{"compound": "GeBr2", "space_group": "P-3m1", "method": "r2SCAN+rVV10", "unit cell volume [Å³]": 87.15, "number of atoms in the cell": 3, "volume per atom [Å³]": 29.05}
{"compound": "Mg3PbO", "space_group": "Pm-3m", "method": "r2SCAN+rVV10", "unit cell volume [Å³]": 82.55, "number of formula units Z": 1}
{"compound": "Mn4Fe3", "space_group": "P1", "method": "DFT (r2SCAN)", "unit cell volume (Z = 2) [Å³]": 183.4}
{"compound": "double perovskite Sr2ZnWO6", "space_group": "P21/c", "method": "r2SCAN+rVV10", "unit cell volume [Å³]": 247.4, "number of formula units Z": 2, "volume per atom [Å³]": 12.37}
{"compound": "ScMnSi2", "space_group": "Pbam", "method": "DFT (r2SCAN)", "unit cell volume (Z = 12) [Å³]": 712.8, "volume per atom [Å³]": 14.85}
{"compound": "Na2KScF6", "space_group": "Fm-3m", "method": "DFT (PBE)", "unit cell volume [Å³]": 724.0, "number of formula units Z": 4}
{"compound": "La2Zn3Si6", "space_group": "Cmcm", "method": "DFT (r2SCAN)", "unit cell volume (44 atoms) [Å³]": 847.4}
{"compound": "zinc-blende AlP", "space_group": "F-43m", "method": "PET-MAD-S 1.6 (machine-learned potential)", "unit cell volume [Å³]": 164.2, "number of formula units Z": 4}
{"compound": "Be2C", "space_group": "Fm-3m", "method": "r2SCAN+rVV10", "unit cell volume (12 atoms) [Å³]": 80.94}
{"compound": "Ti2FeCu9", "space_group": "P4/mmm", "method": "DFT (r2SCAN)", "remark": "doubtful", "unit cell volume (12 atoms) [Å³]": 151.9}
{"compound": "KBH8O7", "space_group": "P-1", "method": "MACE-MPA-0+D3(BJ) (machine-learned potential)", "unit cell volume (34 atoms) [Å³]": 329.4}
{"compound": "CoNiCuAl3", "space_group": "Cmcm", "method": "DFT (PBEsol)", "unit cell volume (24 atoms) [Å³]": 291.9, "volume per atom [Å³]": 12.16}
{"compound": "Sc4Ru3Rh", "space_group": "Fmmm", "method": "DFT (PBEsol)", "unit cell volume (32 atoms) [Å³]": 508.3}
{"compound": "KAgZrF6", "space_group": "P312", "method": "DFT (PBEsol)", "unit cell volume (Z = 1) [Å³]": 167.5}
{"compound": "ordered Si0.5Sn0.5", "space_group": "P3m1", "method": "GFN1-xTB (tight binding)", "unit cell volume [Å³]": 164.0, "number of atoms in the cell": 6}
{"compound": "CaNi4O8", "space_group": "R-3m", "method": "r2SCAN+U+rVV10", "unit cell volume (hexagonal axes, Z = 3) [Å³]": 459.4}
{"compound": "K2Mo3ReO12", "space_group": "Fmmm", "method": "DFT (r2SCAN)", "unit cell volume (72 atoms) [Å³]": 909.4}
{"compound": "CaIrAuGa2", "space_group": "P4/nmm", "method": "DFT (r2SCAN)", "unit cell volume [Å³]": 192.9, "number of formula units Z": 2}
{"compound": "α-Dy2S3", "method": "LAK", "unit cell volume [Å³]": 443.4, "number of formula units Z": 4}
{"compound": "rhombohedral GeTe", "method": "DFT (PBEsol)", "unit cell volume (hexagonal axes, Z = 3) [Å³]": 157.1}
{"compound": "Rb2NaNbSe4", "space_group": "I-42m", "method": "DFT (r2SCAN)", "unit cell volume [Å³]": 516.2, "number of formula units Z": 2, "volume per atom [Å³]": 32.26}
{"compound": "KNa2Ag3O6", "space_group": "C2/m", "method": "DFT (r2SCAN)", "unit cell volume (Z = 4) [Å³]": 668.0, "volume per atom [Å³]": 13.92}
{"compound": "Zn3Ga2O6", "space_group": "R3m", "method": "DFT (PBEsol)", "unit cell volume (hexagonal axes, Z = 3) [Å³]": 367.1}
{"compound": "InSbTe2", "space_group": "P4/mmm", "method": "DFT (PBEsol)", "unit cell volume (4 atoms) [Å³]": 119.6}